Computed values

YAlSe3 (space group Ama2) / r2SCAN+rVV10 shifted to the HSE06 gap / theoretical onset above band gap 0.23 eV / onset of direct absorption at 10 per μm 3.45 eV / direct absorption at 589 nm 0.00 per μm / efficiency of an ideal solar cell 0.5 μm thick by direct absorption 5.2 %
AcAs (space group Fm-3m), temperature: 300, bands: hse06, carriers: holes, doping: 19 / phonons at Γ and the response to a field (r2SCAN+rVV10) / static permittivity, as AMSET was given it 39.7 / polar phonon's effective energy 22 meV
Ba6Ag2N (space group P21/c) / DFT (r2SCAN) / energy of formation -0.30 eV per atom
BaSr3Sn2 (space group Pmc21), 300 K / DFT (r2SCAN) / lattice thermal conductivity (a) 0.85 W/(m K) / lattice thermal conductivity (b) 0.86 W/(m K) / lattice thermal conductivity (c) 0.81 W/(m K)
CaTiAs (space group P4/nmm) / DFT (r2SCAN) / quadrupole coupling size (Ti) 14.1 MHz / highest NQR line (Ti) 2.99 MHz / field gradient Vzz (As) 3.96 ×10²¹ V/m² / field gradient's asymmetry (As) 0.13 / quadrupole coupling size (As) 29.8 MHz / highest NQR line (As) 14.9 MHz
Sr2ZrNbO6 (space group P4/mmm) / DFT (r2SCAN) / volume 13.7 Å³ per atom
Mg2AgGa2Al2 (space group C2/m) / DFT (r2SCAN) / field gradient Vzz (Mg) 0.84 ×10²¹ V/m² / field gradient's asymmetry (Mg) 0.07 / quadrupole coupling size (Mg) 4.05 MHz / highest NQR line (Mg) 1.21 MHz / field gradient Vzz (Ag) 8.20 ×10²¹ V/m² / field gradient's asymmetry (Ag) 0.86
Mg2InWO6 (space group P1) / r2SCAN+U / other spins edge below the valence band top 2.18 eV / other spins edge above the conduction band bottom 0.43 eV
K2BaPuBr8 (space group P2/m) / r2SCAN+U / band centre from the valence band top (filled shells, Pu 5f) -2.51 eV / electrons per atom (filled shells, Br 4p) 5.5 / band centre from the valence band top (filled shells, Br 4p) -1.61 eV
diamond cubic Si (space group Fd-3m), Sb on Si's site next to Sn on Si's site / DFT (r2SCAN) / binding energy (positive if they attract) (Sb_Si(+1) + Sn_Si(0) → Sb_Si–Sn_Si(+1)) 0.01 eV
BeZn3Se2Te2 (space group Pmm2), at 1.5 GPa / DFT (r2SCAN) / lowest optical phonon at the zone centre (negative if imaginary) 49.91 cm⁻¹ / mean electronic relative permittivity 6.951 / long-wavelength refractive index (mean over directions) 2.636
Na3Er2PuS6 (space group C2/m) / r2SCAN shifted to the HSE06 gap / refractive index at long wavelengths 2.14 / electronic permittivity 4.56 / refractive index at 589 nm 2.21 / birefringence at long wavelengths 0.141 / birefringence at 589 nm 0.173 / onset of direct absorption at 1 per μm 3.01 eV